First-principles data

We ran DFT (r2SCAN) on Ni5Rh2Pt2 in C2/m and found that its magnetization is 0.73 T and its spin polarization at E_F is -61 %.
When Pd5Si in C2/m is calculated with DFT (r2SCAN), the ħω_p is 5.41 eV, the root-mean-square Fermi velocity is 5.52 ×10⁵ m/s, the electrical resistivity times electron MFP is 10.1 ×10⁻¹⁶ Ω m², the smallest principal plasma frequency is 4.83 eV, the maximum Drude plasma frequency is 5.75 eV and the resistivity × MFP along the best axis is 8.24 ×10⁻¹⁶ Ω m².
We ran HSE06 + spin-orbit coupling on ZrPtGe in Pnma and found that its Seebeck coefficient α at room temperature without doping is -25 μV/K, its Seebeck coefficient α at 600 K without doping is -25 μV/K and its Seebeck coefficient α at 900 K without doping is -24 μV/K.
We ran DFT (r2SCAN) on EuSnSbO6 in P312 (for T = 300 K) and found that its median mean free path of heat carriers is 36 nm, its median v_g (heat carriers) is 2.7 km/s and its median heat-carrier lifetime is 13 ps.
When MnSbSe2I in C2/m is calculated with r2SCAN+rVV10 shifted to the HSE06 gap, the refractive index n (λ → ∞) is 3.11, the optical dielectric constant is 9.65, the refractive index n (λ = 589 nm) is 3.71, the long-wavelength Δn is 0.384, the birefringence Δn at 589 nm is 0.749 and the direct optical absorption onset E_onset at 1 μm⁻¹ is 2.15 eV.
When Fe5Ni6Ga in Immm is calculated with DFT (r2SCAN), the bulk elastic modulus is 185 GPa.
We ran hybrid DFT (HSE06) on Na4Pu3WN8 in C2/m and found that its calculated E_g (one spin channel) is 2.84 eV.
We ran DFT (PBEsol) on URuGa5 in P4/mmm (+2.4% [001] uniaxial strain) and found that its density of electronic states g(E) within roughly 0.4 eV on either side of the Fermi level is 0.860 states/eV per atom, its largest atomic spin magnetic moment is 1.688 μ_B, its strain energy is 3.481 meV atom⁻¹ and its applied uniaxial stress (σ > 0 for tension) is 2.664 GPa.